DFT results

At the r2SCAN level, Sr4Rh2Ga3 (C2/m) shows a ħω_p of 3.00 eV, an rms electron group velocity at EF of 4.04 ×10⁵ m/s, a λ × ρ0 of 24.2 ×10⁻¹⁶ Ω m², a min. plasma freq. of 2.47 eV, a ħω_p (max) of 3.65 eV and a best-axis ρλ of 17.1 ×10⁻¹⁶ Ω m².
At the r2SCAN level, Ta3RuAl2C (Fd-3m) shows an imaginary part of the interband dielectric function at 3 eV of 14 and an imaginary part of the interband dielectric function at 5 eV of 8.5.
At the r²SCAN with HSE06 band edges level, a native F interstitial (F(i)) in CdSnF6 (R-3) (in the growth that favours it most) shows a formation energy with the Fermi level at midgap of 1.34 eV.
According to HSE06, a (0 0 1) slab of II-Ni4Nb2O9 (outermost layer half a plane of Ni, subsurface O, from the bulk band edges) has a valence band maximum below the vacuum level of 5.34 eV.
At the r²SCAN+rVV10 level, KPbTbCl6 (P-31c) (remark: 4f levels left out) shows an energy above the ground-state hull of 51 meV atom⁻¹, a ρ of 3.59 g/cm3 and a formation energy per atom including spin-orbit coupling of -2.157 eV per atom.
At the BEEF-vdW level, Hf6MoCu (Pmmm) (on the lattice of Ti6MoCu) shows a density of electronic states g(E) within roughly 0.2 eV on either side of the Fermi level of 0.850 states/eV per atom.
According to HSE06+SOC, InSnTe (R-3m) has an undoped a-axis Seebeck coefficient at 300 K of -275 μV K⁻¹, an undoped a-axis Seebeck coefficient at 600 K of -116 μV K⁻¹, an undoped a-axis Seebeck coefficient at 900 K of -89 μV K⁻¹, a thermoelectric power of the undoped crystal parallel to the c axis at 300 K of -60 μV K⁻¹, a thermoelectric power of the undoped crystal parallel to the c axis at 600 K of -87 μV K⁻¹ and a thermoelectric power of the undoped crystal parallel to the c axis at 900 K of -91 μV K⁻¹.
At the PET-MAD-S 1.6 (machine-learned potential) level, Si3GeC6 (Cm) shows a lowest optical-branch frequency at the BZ center (negative for an imaginary mode) of 183.1 1/cm.
At the r²SCAN+rVV10 level, CrB6H16 (P-1) shows a Bader partial charge averaged over Cr sites of 1.30 e, a Bader partial charge averaged over B sites of 1.38 e and a Bader partial charge averaged over H sites of -0.60 e.
At the HSE06 level, LiInWF6 (C2/c) shows a magnitude of the largest W magnetic moment within atomic spheres of 0.92 μB.
According to r²SCAN+rVV10, orthorhombic BiVO4 (010)/cubic GaP (110) has a W_sep of 0.56 J/m^2, a shortest interfacial contact distance of 1.92 Å and an interfacial dipole of -0.23 eV.
According to r2SCAN, CuIrO2 (Cm) has an E_form of -0.67 eV per atom.